Calculated properties

PBEsol predicts that NiCu2Al (space group R3m) has a cell volume V (hexagonal axes, 12 atoms) of 142.7 Å³.